First-principles data

When Bi1 Mg5 Rh4 (P4/mmm) is calculated with DFT-r2SCAN, the hyperbolic window width is 0.00 eV and the mean imaginary part of the interband dielectric function from 800 to 2500 nm is 32.
We ran DFT-r2SCAN on Ti2CoNi (P4/mmm) and found that its Ti 3d PDOS at EF (states/eV/Ti atom) is 1.09, its Co 3d PDOS at EF (states/eV/Co atom) is 0.25 and its Ni 3d PDOS at EF (states/eV/Ni atom) is 0.60.
We ran DFT-r2SCAN on Co1 Ir2 La6 Rh1 (R3) and found that its Vzz(Co) is -2.40 ×10²¹ V/m², its η of the EFG at Co is 0.00, its magnitude of CQ(Co) is 24.4 MHz, its frequency of the uppermost Co NQR line is 5.22 MHz, its Vzz(Rh) is -6.22 ×10²¹ V/m² and its η of the EFG at Rh is 0.00.
When Ag1 Al1 Cu1 Te3 (P1) is calculated with DFT-HSE06, the theoretical energy gap is 0.0 eV.